When iron-cobalt-boron amorphous alloy (78 at.% Fe, 12 at.% Co and 10 at.% B) is calculated with r2SCAN meta-GGA (remark: a learned potential made the glass), the mass density is 7.62 g/cm3.
When a-Ta-Bi-Nb-O (cation ratio Ta:Bi:Nb = 50:26:24) is calculated with r²SCAN+rVV10 (remark: a learned potential made the glass), the mass density is 7.00 g/cm3.
Experimentally, AsH4Mn3O8 (Pnma) has a density of 3.87 g/cm³ (flinkite, single crystal, measured specific gravity). We ran r²SCAN+U on flinkite (AsH<sub>4</sub>Mn<sub>3</sub>O<sub>8</sub>) and found that its ρ is 3.69 g/cm3 and its E<sub>hull</sub> (compound itself excluded from the hull) is -8 meV per atom.
We ran r2SCAN meta-GGA on Ca2Ni3PtGe4 (space group P-4m2) and found that its ρ is 7.41 g/cm3.